Al$_4$S$_4$TeSe (Cm, no. 8) (-3% biaxial strain in the (100) plane) was studied in r2SCAN+D3(BJ), where its a-axis length equals 21.23 Å, its cell length b equals 3.506 Å, its c lattice constant equals 5.886 Å, its density equals 3.360 g cm⁻³, its avg. NN distance r$_{NN}$ equals 2.288 Å and its shortest center-to-vertex distance in the S coordination polyhedron equals 2.189 Å.